Computed values

Calculations on CuFe₂Rh₃S₈ (R3m) (at 600 K) with r²SCAN yield a κph of 4.5 W/mK, an isotopically pure κph of 4.5 W/mK, a phonon thermal conductivity κph in grains of size 100 nm of 2.7 W/mK, a lattice heat diffusivity of 1.9 mm²/s, a CV/V of 2.35 MJ/(m³ K) and a heat-capacity-weighted anharmonic linewidth-to-frequency ratio in percent of 2.2.
Calculations on CaGe₄O₉ (C2) (at 600 K) with r²SCAN yield a κph of 2.7 W/mK, an isotopically pure κph of 2.7 W/mK, a phonon thermal conductivity κph in grains of size 100 nm of 2.3 W/mK, a lattice heat diffusivity of 0.88 mm²/s, a CV/V of 3.08 MJ/(m³ K) and a heat-capacity-weighted anharmonic linewidth-to-frequency ratio in percent of 4.2.